First-principles data

tetragonal Ca2CuAu7 (space group No. 115) was studied in r2SCAN, where its ε2^inter(0.5 eV) equals 73, its ε2^inter(0.75 eV) equals 34, its ε2^inter(1 eV) equals 23, its ε2^inter(1.25 eV) equals 19, its ε2^inter(1.5 eV) equals 14 and its ε2^inter(2 eV) equals 11.